Computed values

1. LiYCl4 (C2/m): PET-OMat-S+D3(BJ) (machine-learned potential) lowest zone-center optical phonon frequency (negative if imaginary) 73.88 1/cm
2. Zr4Se3S5 (Cm): GFN1-xTB (tight binding) (remark: doubtful: it relaxed to a cell whose proportions differ from the given one's by over 8%) lowest zone-center optical phonon frequency (negative if imaginary) 30.31 1/cm
3. MgRhZn (Imma): hybrid DFT (HSE06) lowest zone-center optical phonon frequency (negative if imaginary) 39.46 1/cm
4. calcium pyrovanadate (Ca<sub>2</sub>V<sub>2</sub>O<sub>7</sub>) (P-1, no. 2): DFT (r2SCAN) lowest zone-center optical phonon frequency (negative if imaginary) 63.00 1/cm, ⟨ε<sub>∞</sub>⟩ 3.776, orientationally averaged refractive index in the long-wavelength limit 1.943
5. CuPN2 (I-42d), -2.4% biaxial strain in the (110) plane, other dimensions held: r2SCAN+D3(BJ) lowest zone-center optical phonon frequency (negative if imaginary) 120.0 1/cm, ⟨ε<sub>∞</sub>⟩ 6.052, orientationally averaged refractive index in the long-wavelength limit 2.460
6. Cu<sub>2</sub>InPt<sub>2</sub>Sn (I4mm, no. 107): DFT (r2SCAN) lowest zone-center optical phonon frequency (negative if imaginary) 75.25 1/cm
7. orthorhombic SiSe2 (Ibam): r2SCAN+D3(BJ) lowest zone-center optical phonon frequency (negative if imaginary) 51.69 1/cm, average lattice thermal conductivity at 300 K 5.860 W/mK, Tr(κ<sub>L</sub>)/3 at 300 K with zero isotopic mass variance 6.120 W/mK
8. laitakarite (Bi<sub>4</sub>Se<sub>3</sub>), ε = -4.5% along [1-100], all other strain components zero: r2SCAN+D3(BJ) lowest zone-center optical phonon frequency (negative if imaginary) 24.11 1/cm
9. Ba<sub>2</sub>LaO<sub>6</sub>Ru (R-3, no. 148), (0001) in-plane biaxial strain of -0.75%: SevenNet-0 (machine-learned potential) (remark: not the ground state) lowest zone-center optical phonon frequency (negative if imaginary) -35.82 1/cm
10. hexagonal graphite (carbon), sheared by +3.6% between the [11-20] and [0001] axes: r2SCAN+rVV10 lowest zone-center optical phonon frequency (negative if imaginary) 46.50 1/cm
11. MnNi<sub>2</sub>Pt (P4/mmm, no. 123), in the unit cell of Ni<sub>2</sub>PtPd: SOGGA lowest zone-center optical phonon frequency (negative if imaginary) 145.9 1/cm
12. tantalum pentoxide (Ta<sub>2</sub>O<sub>5</sub>) (C2/m, no. 12), (100) plane strained biaxially by +2%, remaining dimensions unchanged: DFT (PBEsol) lowest zone-center optical phonon frequency (negative if imaginary) 127.7 1/cm, ⟨ε<sub>∞</sub>⟩ 3.720, orientationally averaged refractive index in the long-wavelength limit 1.929 [measured: unstrained Ta2O5 (phase not stated): electronic permittivity = 4.84 (from refractive index squared), refractive index = 2.27 (at 488 nm)]
13. Cu<sub>2</sub>SnTe<sub>3</sub> (Imm2, no. 44), (010) in-plane biaxial strain of +3%: DFT (r2SCAN) lowest zone-center optical phonon frequency (negative if imaginary) 48.95 1/cm
14. AgCuGeTe<sub>4</sub>Zn (I-4, no. 82): hybrid DFT (HSE06) lowest zone-center optical phonon frequency (negative if imaginary) 43.52 1/cm
15. C<sub>2</sub>O<sub>6</sub>P<sub>2</sub>S<sub>2</sub> (C2/c, no. 15), P = 6 GPa: r2SCAN+D3(BJ) lowest zone-center optical phonon frequency (negative if imaginary) 21.08 1/cm
16. Ca6ZrSe8 (Fm-3m), -1.5% biaxial strain in the (001) plane: hybrid DFT (HSE06) lowest zone-center optical phonon frequency (negative if imaginary) 74.23 1/cm
17. AsB<sub>3</sub>PSb (P3m1, no. 156): DFT (PBEsol) lowest zone-center optical phonon frequency (negative if imaginary) 104.1 1/cm, average lattice thermal conductivity at 300 K 161.8 W/mK, phonon thermal conductivity κ<sub>ph</sub> in the plane normal to c at 300 K 199.5 W/mK, lattice thermal conductivity parallel to c (300 K) 86.38 W/mK, Tr(κ<sub>L</sub>)/3 at 300 K with zero isotopic mass variance 183.1 W/mK
18. potassium calcium bromide (KCaBr<sub>3</sub>) (Cmcm, no. 63), (001) in-plane biaxial strain of -0.75%: DFT (r2SCAN) lowest zone-center optical phonon frequency (negative if imaginary) 41.89 1/cm
19. Ga<sub>2</sub>InSb<sub>3</sub> (I-4m2, no. 119): DFT (PBEsol) lowest zone-center optical phonon frequency (negative if imaginary) 41.45 1/cm, average lattice thermal conductivity at 300 K 11.76 W/mK, phonon thermal conductivity κ<sub>ph</sub> in the plane normal to c at 300 K 12.74 W/mK, Tr(κ<sub>L</sub>)/3 at 300 K with zero isotopic mass variance 11.88 W/mK
20. AlCuNiZr (F-43m, no. 216), (001) in-plane biaxial strain of -0.75%: DFT (PBEsol) lowest zone-center optical phonon frequency (negative if imaginary) 122.7 1/cm
21. TaNbSi3C5 (P3m1): hybrid DFT (HSE06) lowest zone-center optical phonon frequency (negative if imaginary) 60.26 1/cm
22. Ni<sub>2</sub>Ta<sub>5</sub> (I4/mmm, no. 139): SevenNet-0 (machine-learned potential) lowest zone-center optical phonon frequency (negative if imaginary) 47.31 1/cm
23. MgPb5ZnTe7 (R3m), on the lattice of MgCd5ZnTe7: MACE-MPA-0 (machine-learned potential) lowest zone-center optical phonon frequency (negative if imaginary) -32.03 1/cm
24. AsPdY (P6<sub>3</sub>mc, no. 186): DFT (PBEsol) lowest zone-center optical phonon frequency (negative if imaginary) 85.35 1/cm
25. LaInOSe2 (P4/nmm): DFT (r2SCAN) lowest zone-center optical phonon frequency (negative if imaginary) -44.67 1/cm
26. rock salt cadmium oxide, (110) in-plane biaxial strain of -2.25%: hybrid DFT (HSE06) lowest zone-center optical phonon frequency (negative if imaginary) 235.5 1/cm
27. BrClH<sub>2</sub>Na<sub>4</sub>O<sub>2</sub> (Pm, no. 6): hybrid DFT (HSE06) lowest zone-center optical phonon frequency (negative if imaginary) 64.96 1/cm
28. Cu<sub>4</sub>PtTa (F-43m, no. 216): DFT (PBEsol) lowest zone-center optical phonon frequency (negative if imaginary) 100.1 1/cm, electron-phonon coupling constant λ 0.566, electron MFP at 300 K 2.642 nm
29. C8H6BrN3O2 (P-1): PET-MAD-S 1.6+D3(BJ) (machine-learned potential) lowest zone-center optical phonon frequency (negative if imaginary) 31.26 1/cm
30. InScAl2Sb4 (I-4), constrained to the InGaAl2Sb4 lattice: DFT (PBEsol) lowest zone-center optical phonon frequency (negative if imaginary) 26.71 1/cm
31. AgCdInSe3 (Cm): DFT (r2SCAN) lowest zone-center optical phonon frequency (negative if imaginary) 25.64 1/cm, average lattice thermal conductivity at 300 K 1.456 W/mK, Tr(κ<sub>L</sub>)/3 at 300 K with zero isotopic mass variance 1.462 W/mK
32. CaGe3S4 (Pm), -2.4% biaxial strain in the (010) plane: rVV10 lowest zone-center optical phonon frequency (negative if imaginary) 27.52 1/cm